compound, symmetry, system, functional, remark, result
Sr3WN4, Pmn21, "interstitial W, in the growth that favours it most", r2SCAN with HSE06 band edges, further charges may be stable, charge-state +2 formation energy (EF at the VB maximum) 2.44 eV; charge-state +1 formation energy (EF at the VB maximum) 4.28 eV; charge-state 0 formation energy (EF at the VB maximum) 6.66 eV
tetragonal ordered Hg0.25Cd0.75Te, "I-42m, no. 121", "fluorine dopant on a tellurium site (FTe), in the growth that favours it most", r2SCAN+rVV10 with HSE06 band edges, -, charge-state +1 formation energy (EF at the VB maximum) 0.82 eV; charge-state -1 formation energy (EF at the VB maximum) 2.32 eV
triclinic Rb3Pr3P4S16, "P-1, no. 2", "rubidium-site vacancy (VRb), site 2i at 0.11 0.19 0.25, in the growth that favours it most", r2SCAN+rVV10 with HSE06 band edges, further charges may be stable, charge-state +1 formation energy (EF at the VB maximum) 1.09 eV; charge-state 0 formation energy (EF at the VB maximum) 0.83 eV; charge-state -1 formation energy (EF at the VB maximum) 1.67 eV
tetragonal TiSn2O4, "P42/mbc, no. 135", "vanadium dopant on a titanium site, in the growth that favours it most", r2SCAN with HSE06 band edges, -, charge-state +1 formation energy (EF at the VB maximum) -0.12 eV; charge-state 0 formation energy (EF at the VB maximum) 0.18 eV; charge-state -1 formation energy (EF at the VB maximum) 1.08 eV
tetragonal Li4UO5, "I4/m, no. 87", "cerium dopant on a lithium site (CeLi), in the growth that favours it most", r2SCAN with HSE06 band edges, further charges may be stable, charge-state +3 formation energy (EF at the VB maximum) -4.59 eV; charge-state +2 formation energy (EF at the VB maximum) -2.59 eV
monoclinic Lu2Si2O7, "C2/m, no. 12", "lutetium self-interstitial (Lu_i), in the growth that favours it most", r2SCAN with HSE06 band edges, further charges may be stable, charge-state +3 formation energy (EF at the VB maximum) -7.95 eV; charge-state +2 formation energy (EF at the VB maximum) -3.70 eV; charge-state +1 formation energy (EF at the VB maximum) 1.41 eV
α-As2Te3, "C2/m, no. 12", "tin dopant on an arsenic site (SnAs), site 4i at 0.29 0 0.86, in the growth that favours it most", r2SCAN+rVV10 with HSE06 band edges, -, charge-state +1 formation energy (EF at the VB maximum) -0.01 eV; charge-state 0 formation energy (EF at the VB maximum) 0.38 eV; charge-state -1 formation energy (EF at the VB maximum) 0.84 eV
tetragonal scheelite BiVO4, -, "tin dopant on a bismuth site (Sn_Bi), in the growth that favours it most", r2SCAN with HSE06 band edges, -, charge-state +1 formation energy (EF at the VB maximum) -0.68 eV; charge-state 0 formation energy (EF at the VB maximum) 1.69 eV; charge-state -1 formation energy (EF at the VB maximum) 3.56 eV
tetragonal AgCd2AlS4, "I-42m, no. 121", "cadmium on the silver site (CdAg), in the growth that favours it most", r2SCAN with HSE06 band edges, -, charge-state +1 formation energy (EF at the VB maximum) -1.31 eV; charge-state 0 formation energy (EF at the VB maximum) 1.12 eV
AlN, -, "arsenic dopant on a nitrogen site (AsN), in the growth that favours it most", r2SCAN with HSE06 band edges, -, charge-state +3 formation energy (EF at the VB maximum) 1.14 eV; charge-state +2 formation energy (EF at the VB maximum) 1.50 eV; charge-state +1 formation energy (EF at the VB maximum) 2.27 eV; charge-state 0 formation energy (EF at the VB maximum) 3.72 eV; charge-state -1 formation energy (EF at the VB maximum) 9.49 eV; charge-state -2 formation energy (EF at the VB maximum) 15.66 eV
In2MoO4(TeO3)2, P21/c, "In vacancy, site 4e at 0.18 0.74 0.13, in the growth that favours it most", r2SCAN+rVV10 with HSE06 band edges, -, charge-state +1 formation energy (EF at the VB maximum) 1.73 eV; charge-state 0 formation energy (EF at the VB maximum) 4.13 eV; charge-state -1 formation energy (EF at the VB maximum) 5.14 eV; charge-state -3 formation energy (EF at the VB maximum) 8.80 eV
orthorhombic CaGa2S4, "Fddd, no. 70", "sulfur on the gallium site (SGa), site 32h at 0.12 0.26 0.75, in the growth that favours it most", r2SCAN with HSE06 band edges, -, charge-state -3 formation energy (EF at the VB maximum) 9.15 eV